trigonal FeITh (P-3m1)
functional: r2SCAN+rVV10
net magnetic moment: 0.37 μB per atom

Zn2SnGeN4 (I-4), -1% uniaxial strain along [001]
functional: DFT (PBEsol)
energy relative to the unstrained cell: 0.485 meV/atom
uniaxial stress, positive in tension: -1.242 GPa

a-S-Sb-Te (24 at.% Sb and 17 at.% Te, balance S)
functional: r2SCAN+rVV10
density: 4.074 g/cm³
mean bond length: 2.487 Å
formation energy: -0.068 eV/atom

C14H14F3NO3 (P-1)
functional: r2SCAN+rVV10
formation energy: -0.41 eV per atom